| compound | symmetry | system | method | remark | result |
|---|---|---|---|---|---|
| B$_{5}$Lu$_{3}$O$_{12}$ | #53 | C substitutional on O (C$_\text{O}$), Wyckoff position 4g (0.25, 0.66, 0.25) | HSE06 | further charges may be stable | charge-state transition level (2+/4+) referenced to the VBM 1.85 eV; charge-state transition level (2+/4+) under the CBM 5.32 eV; charge-state transition level (+/2+) referenced to the VBM 2.07 eV; charge-state transition level (+/2+) under the CBM 5.10 eV; charge-state transition level (0/+) referenced to the VBM 2.57 eV; charge-state transition level (0/+) under the CBM 4.60 eV |
| zinc-blende AsIn | - | Mg interstitial defect (Mg$_\text{i}$) | r²SCAN+rVV10 with HSE06 band edges | further charges may be stable | charge-state transition level (+/2+) referenced to the VBM 0.41 eV; charge-state transition level (+/2+) under the CBM 0.01 eV; charge-state transition level (0/+) referenced to the VBM 0.42 eV; charge-state transition level (0/+) under the CBM 0.00 eV |
| Ba$_{3}$CF$_{7}$O$_{3}$Sc | #63 | S substitutional on F (S$_\text{F}$), 16h site at (0.12, 0.24, 0.5) | HSE06 | further charges may be stable | charge-state transition level (2+/3+) referenced to the VBM 1.39 eV; charge-state transition level (2+/3+) under the CBM 5.75 eV; charge-state transition level (+/2+) referenced to the VBM 1.55 eV; charge-state transition level (+/2+) under the CBM 5.60 eV; charge-state transition level (0/+) referenced to the VBM 2.19 eV; charge-state transition level (0/+) under the CBM 4.96 eV |
| CdHg$_{2}$MgTe$_{4}$ | #121 | missing Te atom (v$_\text{Te}$) | r²SCAN+rVV10 with HSE06 band edges | - | charge-state transition level (0/2+) referenced to the VBM 0.60 eV; charge-state transition level (0/2+) under the CBM 0.51 eV; charge-state transition level (2−/0) referenced to the VBM 0.85 eV; charge-state transition level (2−/0) under the CBM 0.26 eV |
| β-SnS | Cmcm | interstitial Sn | HSE06 | further charges may be stable; By its imaginary polar vibration the perfect crystal would distort at 0 K, and these numbers are for the undistorted form | charge-state transition level (+/2+) referenced to the VBM 0.57 eV; charge-state transition level (+/2+) under the CBM 0.00 eV; charge-state transition level (0/+) referenced to the VBM 0.57 eV; charge-state transition level (0/+) under the CBM 0.00 eV |
| HfZrO4 | Pc | Ta on Hf's site next to interstitial H, an ordered alloy | PBE0 | some electrons of Ta_Hf–H_i(-3) may be the host's own | charge-state transition level (3−/2−) referenced to the VBM 5.54 eV |
| I$_{3}$NdO$_{9}$ | #14 | F substitutional on O (F$_\text{O}$), 4e site (0.13, 0.6, 0.49) | HSE06 | 4f levels left out | charge-state transition level (−/+) referenced to the VBM 2.64 eV; charge-state transition level (−/+) under the CBM 2.26 eV |
| rutile O$_{2}$Sn | #136 | missing Sn atom (v$_\text{Sn}$) | HSE06 | - | charge-state transition level (0/+) referenced to the VBM 1.16 eV; charge-state transition level (0/+) under the CBM 1.68 eV; charge-state transition level (3−/0) referenced to the VBM 2.23 eV; charge-state transition level (3−/0) under the CBM 0.61 eV; charge-state transition level (4−/3−) referenced to the VBM 2.47 eV; charge-state transition level (4−/3−) under the CBM 0.37 eV |
| LaSb$_{3}$Te$_{6}$ | #11 | Zr substitutional on La (Zr$_\text{La}$) | r²SCAN+rVV10 with HSE06 band edges | - | charge-state transition level (0/+) referenced to the VBM 0.83 eV; charge-state transition level (0/+) under the CBM 0.00 eV |
| NbS$_{3}$ | #14 | O substitutional on S (O$_\text{S}$), 4e site (0.38, 0.16, 0.59) | r²SCAN+rVV10 with HSE06 band edges | - | charge-state transition level (0/+) referenced to the VBM 0.45 eV; charge-state transition level (0/+) under the CBM 0.65 eV; charge-state transition level (−/0) referenced to the VBM 0.93 eV; charge-state transition level (−/0) under the CBM 0.17 eV |
| β-CCuNS | #186 | N self-interstitial (N$_\text{i}$) | r²SCAN with HSE06 band edges | - | charge-state transition level (−/0) referenced to the VBM 0.91 eV; charge-state transition level (−/0) under the CBM 2.29 eV; charge-state transition level (2−/−) referenced to the VBM 2.08 eV; charge-state transition level (2−/−) under the CBM 1.12 eV |
| BO$_{3}$Pr | #62 | Tm substitutional on Pr (Tm$_\text{Pr}$) | r²SCAN with HSE06 band edges | 4f levels left out | charge-state transition level (0/+) referenced to the VBM 0.84 eV; charge-state transition level (0/+) under the CBM 5.50 eV |
| a-La$_{2}$Hf$_{2}$O$_{7}$ | - | Si substitutional on Hf (Si$_\text{Hf}$), mean across sites | r2SCAN | the same calculation in HSE06 failed its lab check; a learned potential made the glass | charge-state transition level (0/+) referenced to the VBM 0.06 eV; charge-state transition level (−/0) referenced to the VBM 3.71 eV; charge-state transition level (2−/−) referenced to the VBM 3.75 eV; charge-state transition level (2−/0) referenced to the VBM 3.73 eV |
| HfO$_{2}$ | #29 | C substitutional on Hf (C$_\text{Hf}$) | HSE06 | further charges may be stable | charge-state transition level (3−/2−) referenced to the VBM 4.99 eV; charge-state transition level (3−/2−) under the CBM 1.09 eV; charge-state transition level (4−/3−) referenced to the VBM 5.21 eV; charge-state transition level (4−/3−) under the CBM 0.87 eV |
| monoclinic O$_{3}$Y$_{2}$ | - | F substitutional on O (F$_\text{O}$), 4i site at (0.03, 0, 0.66) | HSE06 | - | charge-state transition level (0/+) referenced to the VBM 5.29 eV; charge-state transition level (0/+) under the CBM 0.31 eV; charge-state transition level (−/0) referenced to the VBM 5.42 eV; charge-state transition level (−/0) under the CBM 0.19 eV |
| CdS | P63mc | Li on Cd's site, site 2b at 1/3 2/3 0.83 | DD-RSH-CAM | - | charge-state transition level (−/+) referenced to the VBM 0.83 eV; charge-state transition level (−/+) under the CBM 1.92 eV |
| Be$_{2}$GeP$_{4}$Sn | #82 | Al substitutional on Be (Al$_\text{Be}$), Wyck. 2c, x/a = 0, y/b = 0.5, z/c = 0.25 | HSE06 | further charges may be stable | charge-state transition level (0/+) referenced to the VBM 1.59 eV; charge-state transition level (0/+) under the CBM 0.04 eV |
| zinc-blende GeSi | - | silicon divacancy (v$_\text{Si}$–v$_\text{Si}$), ordered alloy | HSE06 | v_Si–v_Si(0) can rearrange into a lower defect; v_Si–v_Si(-2) can rearrange into a lower defect; v_Si–v_Si can rearrange into a lower defect | charge-state transition level (2−/0) referenced to the VBM 0.62 eV; charge-state transition level (2−/0) under the CBM 0.47 eV |
| Ca$_{2}$O$_{3}$Sr | #164 | missing Ca atom (v$_\text{Ca}$) | r²SCAN with HSE06 band edges | - | charge-state transition level (2−/−) referenced to the VBM 1.45 eV; charge-state transition level (2−/−) under the CBM 3.56 eV |
| TiSi2O6 | C2/c | interstitial Ti | r²SCAN with HSE06 band edges | further charges may be stable | charge-state transition level (3+/4+) referenced to the VBM 1.31 eV; charge-state transition level (3+/4+) under the CBM 3.90 eV; charge-state transition level (2+/3+) referenced to the VBM 3.03 eV; charge-state transition level (2+/3+) under the CBM 2.18 eV; charge-state transition level (+/2+) referenced to the VBM 3.62 eV; charge-state transition level (+/2+) under the CBM 1.60 eV |
| As$_{2}$Ba$_{3}$O$_{16}$P$_{4}$ | #15 | H interstitial defect (H$_\text{i}$) | r²SCAN with HSE06 band edges | further charges may be stable | charge-state transition level (−/+) referenced to the VBM 3.45 eV; charge-state transition level (−/+) under the CBM 2.71 eV |
| Al$_{2}$BeN$_{4}$Si | #121 | missing Al atom (v$_\text{Al}$) | HSE06 | - | charge-state transition level (3−/2−) referenced to the VBM 3.36 eV; charge-state transition level (3−/2−) under the CBM 1.33 eV |
| B-O$_{5}$Ta$_{2}$ | - | Cl interstitial defect (Cl$_\text{i}$) | DD-RSH-CAM | - | charge-state transition level (−/+) referenced to the VBM 3.46 eV; charge-state transition level (−/+) under the CBM 2.25 eV |
| SSc$_{2}$Se$_{2}$ | #12 | F substitutional on S (F$_\text{S}$) | DD-RSH-CAM | - | charge-state transition level (0/+) referenced to the VBM 1.79 eV; charge-state transition level (0/+) under the CBM 0.01 eV |